{"formula": "orthorhombic Ca2Si", "sg": "Pnma, no. 62", "xc": "r²SCAN", "magnetic moment per formula unit [μB]": 0.00}